DFT results

Crystal  Space group  Case  observed  Theory  Calculated band gap [eV]
CaPd₄In₂  -  slab cut parallel to the (100) plane, about 8 Å thick (on the ordered crystal's own axes), with Tl for the outermost In  -  DFT (PBEsol)  0.0
LiAc₂RhO₆  C2/m, monoclinic  -  -  r2SCAN meta-GGA  0.0
AlB2-type MnB₂  P6/mmm, hexagonal  -  band gap = 0 eV (a metal, no gap)  optB86b-vdW+SOC  0.0
Ba₃AlN₃  P2₁/c, monoclinic  -  -  HSE06 hybrid DFT  2.2
tetragonal Fe3B  I-4  -  -  r2SCAN meta-GGA  0.0
Ba₂ZnSbN  P2₁/m, monoclinic  -  -  r²SCAN+rVV10  0.6
La2TiPt4Sn3  P-4m2  -  -  r2SCAN meta-GGA  0.0
Ta₂Ni₃Zn  P6₃/mmc, hexagonal  (10-10) surface plane, 8.4 Å film  -  HSE06 hybrid DFT  0.0
B33 NiTi  Cmcm, orthorhombic  -1.5% biaxial strain in the (001) plane, other dimensions held  unstrained NiTi (austenite, Pm-3m): band gap = 0 eV (metallic, no gap)  DFT-LDA  0.0
ordered Zn₀.₅Hg₀.₅S  Pmn2₁, orthorhombic  -  -  PBEsol+D3(BJ)  0.4
C₄O₂S₄  P2₁/c, monoclinic  at 1.5 GPa  -  HSE06+D3  3.4
BaAgSi₃  I4mm, tetragonal  -  -  DFT (PBEsol)  0.0
ordered In₀.₅Al₀.₅BO₃  R-3, rhombohedral  -  -  an optimally tuned hybrid with spin-orbit coupling  7.4
ordered Cs₁.₅Rb₀.₅Se  P-4m2, tetragonal  -  -  r²SCAN0  3.4
ordered Sr₀.₅Ca₀.₅FeAsF  P4mm, tetragonal  -  -  HSE06 hybrid DFT  1.2
Ga₃NPSb  P3m1, trigonal  at 8 GPa  -  HSE06 hybrid DFT  0.0
ordered Ge₀.₂₅Si₀.₇₅O₂  P3₂21, trigonal  -  -  GW (G₀W₀@r²SCAN)  8.8
Cl  P2₁/c, monoclinic  -  -  DFT-LDA  2.0
Y₂Mo₃N₆  P6₃/mcm, hexagonal  -  -  r²SCANh  0.6
Fr5CuBi2  R-3m  -  -  r²SCAN+rVV10  0.3
ordered ZnSn₀.₅Si₀.₅N₂  Pmn2₁, orthorhombic  -  -  HSE06 hybrid DFT  2.6
Ta₄InGeN₂  P-6m2, hexagonal  on the lattice of V4InGeN2  -  HSE06 hybrid DFT  0.0
YTi₄Ir₅  P4/mmm, tetragonal  -  -  r2SCAN meta-GGA  0.0
Sr₂MnCu₃As₄  P-4m2, tetragonal  -  -  HSE06 hybrid DFT  0.0